First-principles data

SrPdGa3 in Cmcm; r2SCAN; isochoric heat capacity (50 K) 47.5 J/(mol K); isochoric heat capacity (100 K) 92.0 J/(mol K); isochoric heat capacity (200 K) 115.0 J/(mol K); isochoric heat capacity (298 K) 120.0 J/(mol K); isochoric heat capacity (600 K) 123.5 J/(mol K); isochoric heat capacity (1000 K) 124.5 J/(mol K)
fluorite-type PtSn2; r2SCAN; energy above hull 0.0 meV/atom; cohesive energy 4.51 eV/atom; states at Fermi level 0.30 per eV per atom; unenhanced Sommerfeld coefficient 2.13 mJ/(mol K²); density 10.56 g/cm³; formation energy with spin-orbit coupling -0.416 eV/atom
hexagonal PtAl6Ge2 in P-62m, #189; r2SCAN; energy above hull 98 meV/atom; cohesive energy 4.13 eV/atom; states at Fermi level 0.30 per eV per atom; unenhanced Sommerfeld coefficient 6.48 mJ/(mol K²); density 5.53 g/cm³; formation energy with spin-orbit coupling -0.238 eV/atom
hexagonal Hf2BiAs in P63/mmc, #194; r2SCAN; energy above hull 0.0 meV/atom; cohesive energy 5.20 eV/atom; states at Fermi level 0.24 per eV per atom; unenhanced Sommerfeld coefficient 2.28 mJ/(mol K²); density 11.88 g/cm³; formation energy with spin-orbit coupling -0.719 eV/atom
rhombohedral BaAg6In12 in R-3m, #166; r2SCAN; energy above hull 90 meV/atom; cohesive energy 2.62 eV/atom; states at Fermi level 0.37 per eV per atom; unenhanced Sommerfeld coefficient 16.7 mJ/(mol K²); density 7.67 g/cm³
YbCr2Si2 in I4/mmm; r2SCAN; energy above hull 0.0 meV/atom; cohesive energy 4.12 eV/atom; states at Fermi level 0.98 per eV per atom; unenhanced Sommerfeld coefficient 11.55 mJ/(mol K²); density 6.54 g/cm³; formation energy with spin-orbit coupling -0.467 eV/atom
monoclinic CaFeF5 in P21/c, #14; r2SCAN+U; isochoric heat capacity (50 K) 30.1 J/(mol K); isochoric heat capacity (100 K) 74.9 J/(mol K); isochoric heat capacity (200 K) 126.7 J/(mol K); isochoric heat capacity (298 K) 147.7 J/(mol K); isochoric heat capacity (600 K) 166.6 J/(mol K); isochoric heat capacity (1000 K) 171.5 J/(mol K)
tetragonal Ti4VGe3 in I4/mcm, #140; r2SCAN; energy above hull 20 meV/atom; cohesive energy 5.08 eV/atom; states at Fermi level 0.54 per eV per atom; unenhanced Sommerfeld coefficient 10.24 mJ/(mol K²); density 6.20 g/cm³
WMn2 in Fd-3m; PBEsol+DMFT; electronic heat capacity coefficient γ 9.867 mJ/(mol K²)
rhombohedral Ni3Cr2Ti(PO4)6 in R3, #146; r2SCAN+U; energy above hull 120 meV/atom; states at Fermi level 0.24 per eV per atom; unenhanced Sommerfeld coefficient 20.2 mJ/(mol K²); density 3.56 g/cm³
monoclinic Hf2ZrNi2Pd2Sb4 in Pm, #6; r2SCAN; energy above hull 130 meV/atom; cohesive energy 4.80 eV/atom; states at Fermi level 0.25 per eV per atom; unenhanced Sommerfeld coefficient 6.4 mJ/(mol K²); density 9.64 g/cm³; formation energy with spin-orbit coupling -0.604 eV/atom
tetragonal ZrPd2Al5 in I4/mmm, #139; r2SCAN; energy above hull 0.0 meV/atom; cohesive energy 4.72 eV/atom; states at Fermi level 0.18 per eV per atom; unenhanced Sommerfeld coefficient 3.44 mJ/(mol K²); density 5.78 g/cm³
monoclinic Li6Zr2O7 in C2/c, #15; r2SCAN; isochoric heat capacity (50 K) 24 J/(mol K); isochoric heat capacity (100 K) 92 J/(mol K); isochoric heat capacity (200 K) 219 J/(mol K); isochoric heat capacity (298 K) 284 J/(mol K); isochoric heat capacity (600 K) 346 J/(mol K); isochoric heat capacity (1000 K) 364 J/(mol K)
tetragonal RbIn4 in I4/mmm, #139; ab initio molecular dynamics (r2SCAN, at a learned potential's melting point); heat of fusion by ab initio dynamics 70.0 kJ/mol; change of volume on melting 11.6 %; volume of the crystal at the calculated melting point, by ab initio dynamics 33.01 Å³ per atom; density of the melt at the calculated melting point, by ab initio dynamics 4.91 g/cm³; mean diffusion coefficient of the melt's atoms at the calculated melting point, by ab initio dynamics 1.9 10⁻⁵ cm²/s; density of states at the Fermi level of the melt at the calculated melting point, by ab initio dynamics 0.47 per eV and atom
hexagonal Sc2RhAs2 in P63/mmc, #194; r2SCAN; energy above hull 105 meV/atom; cohesive energy 5.11 eV/atom; states at Fermi level 0.25 per eV per atom; unenhanced Sommerfeld coefficient 2.95 mJ/(mol K²); density 6.25 g/cm³
Sr2W2N5 in C2/m; r2SCAN; energy above hull 48 meV/atom; cohesive energy 5.75 eV/atom; states at Fermi level 0.13 per eV per atom; unenhanced Sommerfeld coefficient 2.70 mJ/(mol K²); density 7.27 g/cm³; formation energy with spin-orbit coupling -0.911 eV/atom
tetragonal SrCuSeF in P4/nmm, #129; PBEsol; lowest optical phonon at the zone centre (negative if imaginary) 49.52 cm⁻¹; mean linear thermal expansion coefficient at 300 K 21.38 10⁻⁶/K; mean Grüneisen parameter at 300 K 1.931; heat capacity at constant pressure at 300 K 97.84 J/(mol K); entropy at 298.15 K 144.68 J/(mol K)
orthorhombic V3WCN2 in Imm2, #44; PBEsol+DMFT; electronic heat capacity coefficient γ 13.440 mJ/(mol K²)
monoclinic Fe3Zn in P2/m, #10; r2SCAN; energy above hull 22 meV/atom; cohesive energy 3.86 eV/atom; states at Fermi level 0.55 per eV per atom; unenhanced Sommerfeld coefficient 5.24 mJ/(mol K²); density 7.99 g/cm³
orthorhombic La2AgGaS5 in Cmc21, #36; r2SCAN; isochoric heat capacity (50 K) 71.1 J/(mol K); isochoric heat capacity (100 K) 138.6 J/(mol K); isochoric heat capacity (200 K) 192.6 J/(mol K); isochoric heat capacity (298 K) 208.8 J/(mol K); isochoric heat capacity (600 K) 220.5 J/(mol K); isochoric heat capacity (1000 K) 223.2 J/(mol K)
tetragonal CrV2ZnN in P4/mmm, #123, at the lattice parameters of CrFe2ZnN; PBEsol+DMFT; electronic heat capacity coefficient γ 23.155 mJ/(mol K²)
tetragonal SrMg4Ge3 in P4/mmm, #123; r2SCAN; lowest optical phonon at the zone centre (negative if imaginary) 64.23 cm⁻¹; mean linear thermal expansion coefficient at 300 K 15.12 10⁻⁶/K; mean Grüneisen parameter at 300 K 1.420; heat capacity at constant pressure at 300 K 190.56 J/(mol K); entropy at 298.15 K 258.48 J/(mol K)
tetragonal ZrVCu2Si4 in P4mm, #99; PBEsol+DMFT; electronic heat capacity coefficient γ 4.952 mJ/(mol K²)
orthorhombic TiIr2 in Cmmm, #65; r2SCAN; energy above hull 1 meV/atom; cohesive energy 7.16 eV/atom; states at Fermi level 0.56 per eV per atom; unenhanced Sommerfeld coefficient 3.93 mJ/(mol K²); density 16.49 g/cm³; formation energy with spin-orbit coupling -0.847 eV/atom
rhombohedral Zr35Ti36IrAl36 in R-3m, #166, element: Ir; r2SCAN, harmonic, at constant volume; harmonic heat capacity at 298 K by r2SCAN 2452 J/(mol K)
La2Mg4NiPt in Amm2; r2SCAN; energy above hull 3 meV/atom; cohesive energy 3.61 eV/atom; states at Fermi level 0.55 per eV per atom; unenhanced Sommerfeld coefficient 10.32 mJ/(mol K²); density 5.69 g/cm³; formation energy with spin-orbit coupling -0.470 eV/atom
a-GeSbTe (atomic ratio Ge:Sb:Te = 13:14:73); r2SCAN+rVV10 (remark: a learned potential made the glass); vibrational entropy at 300 K 5.99 k_B per atom; zero-point energy 17.6 meV/atom
tetragonal TiZrSb in I4mm, #107; PBEsol+DMFT; electronic heat capacity coefficient γ 9.204 mJ/(mol K²)
Ni2In3 in P-3m1; r2SCAN; energy above hull 0.0 meV/atom; cohesive energy 3.52 eV/atom; states at Fermi level 0.31 per eV per atom; unenhanced Sommerfeld coefficient 3.70 mJ/(mol K²); density 8.72 g/cm³
a-Si–B–Mg–O–N (32.5 at.% Si, 5.3 at.% B, 3.3 at.% Mg, 24.1 at.% O and 34.7 at.% N); r2SCAN+rVV10 (remark: a learned potential made the glass); vibrational entropy at 300 K 1.36 k_B per atom; zero-point energy 110 meV/atom
trigonal Ce2AgO2S2 in P-3m1, #164; r2SCAN; energy above hull 78 meV/atom; cohesive energy 5.66 eV/atom; states at Fermi level 0.68 per eV per atom; unenhanced Sommerfeld coefficient 11.20 mJ/(mol K²); density 5.34 g/cm³
BaGa2AlSi in Imm2; r2SCAN; energy above hull 65 meV/atom; cohesive energy 3.57 eV/atom; states at Fermi level 0.20 per eV per atom; unenhanced Sommerfeld coefficient 2.40 mJ/(mol K²); density 5.01 g/cm³